Calculations on Ba$_2$O$_5$Sc$_2$ in Ima2 (temp. 300 K) with DFT (r2SCAN) yield a cubic anharmonicity of the forces at classical thermal amplitudes as a percentage of the harmonic term of 16, a four-phonon scattering as a percentage of all scattering of heat-carrying phonons of 9 and a percentage of lattice thermal conductivity from wave-like tunnelling of 14. With DFT (r2SCAN), we obtain for 3R β-copper(I) thiocyanate in R3m a single-axis rms displacement u$_{rms}$ (Cu, 0 K) of 0.055 Å, a single-axis rms displacement u$_{rms}$ (C, 0 K) of 0.069 Å, a single-axis rms displacement u$_{rms}$ (N, 0 K) of 0.078 Å and a single-axis rms displacement u$_{rms}$ (S, 0 K) of 0.054 Å. Calculations on YSc(BO3)2 in R-3 with DFT (r2SCAN) yield a C$_{15}$ of -13.2 GPa. With DFT (r2SCAN), we obtain for MnNi$_5$ in P$\bar{6}$m2 a lowest q = 0 optical phonon frequency ν$_{opt}$ (minus sign if imaginary) of 62.79 1/cm. Calculations on conduction-band electrons in K$_2$PtTe$_2$ in Immm with HSE06 with spin–orbit coupling yield a peak τ-scaled power factor σS²/τ at 300 K of 23 ×10¹⁰ W/(m K² s), a peak τ-scaled power factor σS²/τ at 600 K of 46 ×10¹⁰ W/(m K² s) and a peak τ-scaled power factor σS²/τ at 900 K of 67 ×10¹⁰ W/(m K² s). With hybrid DFT (HSE06), we obtain for a sulfur-on-oxygen substitution (SO) in melt-quenched amorphous Zr$_2$Al$_2$O$_7$ (site average) (remark: this method failed its lab check; a learned potential made the glass; the carrier often lies away from the defect) an acceptor ionization energy (-/0) of 4.59 eV and a trap depth E$_c$ − E$_t$ (-/0) of 0.68 eV. Calculations on La$_2$Mn$_2$NSi$_2$ in C2/m with DFT (r2SCAN) yield a C$_{11}$ of 194 GPa, a C$_{12}$ of 37.6 GPa, a C$_{13}$ of 37.7 GPa, a C$_{22}$ of 172 GPa, a C$_{23}$ of 64.8 GPa and a C$_{33}$ of 142 GPa. Calculations on Na2UNpO6 in P21/c with r²SCAN+U yield an electron occupation of the 5f subshell per neptunium atom of 3.6, an occupied Np 5f band centre relative to the VBM of -1.67 eV, an electron occupation of the 2p subshell per oxygen atom of 4.7 and an occupied O 2p band centre relative to the VBM of -2.94 eV.